Computed values

Within r2SCAN meta-GGA, Sr₄CaSi₂ (space group #12) is found to have an E_form of -0.4 eV/atom.

MoMnCoGa (space group #216) was studied in r2SCAN meta-GGA (remark: doubtful), where its E_form equals 0.0 eV/atom.

Ba2MgIn2P4 (space group C2/m) was studied in r2SCAN+rVV10, where its E_form equals -0.8 eV/atom.

Within r2SCAN meta-GGA, MgHg₂Te₃ (space group #44) is found to have an E_form of -0.5 eV/atom.

rhombohedral perovskite cesium germanium chloride was studied in HSEsol, where its E_form equals -1.4 eV/atom.

Within HSE06 hybrid DFT, MgZnGa (space group C2/m) (remark: doubtful: it includes the strain energy of another functional's geometry) is found to have an E_form of -0.1 eV/atom.

Within r2SCAN meta-GGA, V₃W₅ (space group #229) is found to have an E_form of -0.1 eV/atom.

Within r2SCAN+rVV10, NaIn₅S₈ (space group #216) is found to have an E_form of -0.8 eV/atom.

Within HSE06 hybrid DFT, BaLaCuS₃ (space group #62) is found to have an E_form of -1.9 eV/atom.

Within r2SCAN meta-GGA, Ru₂HfAl (space group #123) is found to have an E_form of -0.8 eV/atom.

Within r2SCAN meta-GGA, SrEuNb₄O₁₂ (space group #38) is found to have an E_form of -3.1 eV/atom.

Within r2SCAN+D3(BJ), Pt4S3Se5 (space group P3m1) is found to have an E_form of -0.5 eV/atom.

Ti6CrIr5 (space group Cmmm) was studied in r2SCAN meta-GGA, where its E_form equals -0.8 eV/atom.

Within r2SCAN meta-GGA, Nb₃C₂ (space group #70) is found to have an E_form of -0.6 eV/atom.